{"formula": "BaSrZnF6", "sg": "P-31c, #163", "xc": "r2SCAN", "energy above hull [meV/atom]": 111, "cohesive energy [eV/atom]": 4.75, "density [g/cm³]": 4.16}
{"formula": "PrHf3F15", "sg": "R3m, #160", "xc": "r2SCAN", "remark": "4f levels left out", "energy above hull [meV/atom]": 17, "density [g/cm³]": 5.95, "formation energy with spin-orbit coupling [eV/atom]": -4.123}
{"formula": "NaBiCu2F8", "sg": "I422, #97", "xc": "r2SCAN+U", "energy above hull [meV/atom]": 0.0, "density [g/cm³]": 5.53, "formation energy with spin-orbit coupling [eV/atom]": -2.284}
{"formula": "C16Cl6F4", "sg": "P21/c, #14", "xc": "r2SCAN+rVV10", "energy above hull [meV/atom]": 174, "cohesive energy [eV/atom]": 5.49, "density [g/cm³]": 2.22}
{"formula": "tantalum pentafluoride (TaF5)", "sg": "C2/c, #15", "xc": "r2SCAN+rVV10", "energy above hull [meV/atom]": 78, "cohesive energy [eV/atom]": 5.54, "density [g/cm³]": 5.71, "formation energy with spin-orbit coupling [eV/atom]": -3.407, "experimental value": "TaF5 (C2/m): density = 4.981 g/cm³, formation enthalpy = -1902 kJ/mol (298 K)"}
{"formula": "K2MnTiS4", "sg": "Fddd, #70", "xc": "r2SCAN+rVV10", "energy above hull [meV/atom]": 51, "cohesive energy [eV/atom]": 4.24, "density [g/cm³]": 2.42}
{"formula": "BaCoNpO5", "sg": "C2/c, #15", "xc": "r2SCAN+U", "energy above hull [meV/atom]": 67, "density [g/cm³]": 6.58}
{"formula": "C12H15FN2O4", "sg": "C2, #5", "xc": "r2SCAN+rVV10", "energy above hull [meV/atom]": 212, "cohesive energy [eV/atom]": 4.77, "density [g/cm³]": 1.61}
{"formula": "C6H6N2O2", "sg": "P21/c", "xc": "r2SCAN+rVV10", "energy above hull [meV/atom]": 158, "cohesive energy [eV/atom]": 5.07, "density [g/cm³]": 1.65}
{"formula": "La2MoSiO8", "sg": "P21/c", "xc": "r2SCAN", "energy above hull [meV/atom]": 0.0, "cohesive energy [eV/atom]": 6.59, "density [g/cm³]": 5.48}
{"formula": "Cs2Te3", "sg": "Cmc21, #36", "xc": "r2SCAN+rVV10", "energy above hull [meV/atom]": 0.0, "cohesive energy [eV/atom]": 2.74, "density [g/cm³]": 4.83, "formation energy with spin-orbit coupling [eV/atom]": -0.922}
{"formula": "Rb2Cd2BiAs", "sg": "P4mm, #99", "xc": "r2SCAN+rVV10", "energy above hull [meV/atom]": 22, "cohesive energy [eV/atom]": 2.11, "density [g/cm³]": 5.88, "formation energy with spin-orbit coupling [eV/atom]": -0.454}